{"formula": "Ir9MgZr2", "sg": "P4/mmm, #123", "xc": "r2SCAN", "bulk modulus −V(∂P/∂V) [GPa]": 277}
{"formula": "Ca2NNbO3", "sg": "Cmc2_1, #36", "xc": "r2SCAN", "bulk modulus −V(∂P/∂V) [GPa]": 107}
{"formula": "LaScZn3", "sg": "Cmcm", "xc": "r2SCAN", "bulk modulus −V(∂P/∂V) [GPa]": 58.9}
{"formula": "AgCsO", "sg": "I4/mmm, #139", "xc": "r2SCAN+rVV10", "bulk modulus −V(∂P/∂V) [GPa]": 26.5}
{"formula": "BaFe2N2", "sg": "Ibam", "xc": "r2SCAN", "bulk modulus −V(∂P/∂V) [GPa]": 67.9}